Computed values

With PBEsol, we obtain for K2Li2ThO4 (C2/m) (-2.25% (001) biaxial strain) a softest optical mode frequency at q = 0 (negative if unstable) of 91.51 cm-1, a mean high-frequency relative permittivity of 3.275 and a long-wavelength refractive index n∞ averaged over polarisation directions of 1.810.
With r²SCAN, we obtain for ordered NiTe0.5Se0.5 (Cm) an orbital-resolved DOS at EF for Ni 3d (eV⁻¹ per Ni atom) of 0.65, an orbital-resolved DOS at EF for Te 5s (eV⁻¹ per Te atom) of 0.021, an orbital-resolved DOS at EF for Te 5p (eV⁻¹ per Te atom) of 0.53 and an orbital-resolved DOS at EF for Se 4p (eV⁻¹ per Se atom) of 0.45.